Task: estimate the derived from AMSET without the carriers' screening of phonons (r2SCAN's bands fitted to HSE06's, with spin-orbit coupling), and from the phonons' Boltzmann equation (r2SCAN) result for La3Cu3Sb4 (I-43d).
Answer: peak figure of merit with electrons at 300 K for the calculated lattice 0.24